First-principles data

According to r2SCAN meta-GGA, Co2InY3 in No. 123 has a Co atomic magnetic moment μ(Co) of 1.52 μB. At the r2SCAN+U+rVV10 level, LiMn2I6 in P-31m shows a Mn atomic magnetic moment μ(Mn) of 4.51 μB and an I atomic magnetic moment μ(I) of -0.05 μB. According to r2SCAN meta-GGA, CInMnMo in No. 164 has a Mn atomic magnetic moment μ(Mn) of 2.43 μB and an In atomic magnetic moment μ(In) of -0.05 μB. At the r2SCAN meta-GGA level, Fe3PdTi4 in No. 123 shows a Ti atomic magnetic moment μ(Ti) of -0.70 μB and a Pd atomic magnetic moment μ(Pd) of 0.09 μB. At the r2SCAN meta-GGA level, AcNpO6Ti in No. 149 shows a Np atomic magnetic moment μ(Np) of 1.79 μB and an O atomic magnetic moment μ(O) of -0.03 μB.